## Ga2In4As3Sb3 (P3m1)
DFT (PBEsol) results
cell volume V (12 atoms): 354.3 Å³

## PbSb2Te4 (R-3m)
r2SCAN+rVV10 results
cell volume V (hexagonal axes, Z = 3): 697.2 Å³
volume per atom: 33.20 Å³

## AgAlS2 (P3m1)
PBE+D3(BJ) results
cell volume V (4 atoms): 71.78 Å³

## Mo2InGaO8 (Imm2)
SevenNet-l3i5 (machine-learned potential) results
cell volume V: 286.3 Å³
number of formula units Z: 2